Computed values

Q: What does r2SCAN+rVV10 give for K2BiInS4 (P2/m)?
A: The unit cell volume is 202.5 Å³ and the number of formula units Z is 1.

Task: estimate the r2SCAN result for Y2PtPd3 (R-3m).
Answer: unit cell volume (hexagonal axes) 335.3 Å³ and number of formula units Z 3